Simulation summary

crystal  symmetry  case  functional  remark  result
PbC₁₂N₄H₁₀Br₂  P-1  -  r2SCAN+rVV10  -  hull distance 253 meV/atom; crystal binding energy relative to isolated atoms 4.90 eV per atom; D_calc 2.51 g/cm^3; ΔEf with SOC -0.025 eV per atom
BaMgB₂O₅  P2₁/c  -  r2SCAN shifted to the HSE06 gap  -  direct absorption onset at α = 1 μm⁻¹ 6.82 eV; calculated onset energy in excess of the band gap Eg 0.36 eV; direct absorption onset at α = 10 μm⁻¹ 7.90 eV; absorption coefficient at 589 nm from direct transitions 0.00 per μm; ideal solar conversion efficiency of a 0.5 micron thick PV cell without phonon-assisted absorption 0.0 %
W₂Rh₂CoAl₅  P-1  chemically ordered, P-1  optPBE-vdW  doubtful: it includes the strain energy of another functional's geometry  energy relative to the C2/m ordering -1.009 meV/atom
Ti₂Si  I4/mcm  constrained to the Ti₂Ge lattice  HSE06 hybrid DFT  -  calculated E_gap 0.00 eV
Ti₄O (001) surface  Pmmm  terminated by half a layer of Ti₂O, with 2 Ti beneath  r2SCAN meta-GGA  -  γ_surf 2.54 J/m²
K₂Pb₂S₃  I2₁3  -  r2SCAN+rVV10  -  electric field gradient Vzz at S 11.8 ×10²¹ V/m²; EFG asymmetry parameter η at the S site 0.34; magnitude of CQ(S) 19.8 MHz; frequency of the uppermost S NQR line 10.1 MHz
PbSc2(SeO3)4  P1  -  r2SCAN meta-GGA  -  hull distance 0.0 meV/atom; crystal binding energy relative to isolated atoms 4.63 eV per atom; D_calc 4.57 g/cm^3; ΔEf with SOC -1.712 eV per atom
Na₃BeAlSi₂O₈ (001) surface  P2₁2₁2  BeO₂-terminated, with 2 Na beneath, from the bulk band edges  HSE06 hybrid DFT  -  surface electron affinity 0.78 eV
ordered In₀.₇₅Al₀.₂₅P  P-43m  -  r2SCAN+rVV10  -  net spin moment 0.00 μB/atom
LaTi0.625Ga0.375O3  Pnma  random alloy  r2SCAN+U  -  enthalpy of formation -3.38 eV per atom
K₄CdAs₂  R-3m  -  r2SCAN+rVV10  -  effective mass of electrons in the (001) plane 0.29 m_e; electron mass parallel to the c-axis 0.22 m_e
GaAl₂N₃  Cm  -  r2SCAN meta-GGA  -  mean atoms-in-molecules (AIM) charge on Ga 1.65 e; mean atoms-in-molecules (AIM) charge on Al 2.48 e; mean atoms-in-molecules (AIM) charge on N -2.21 e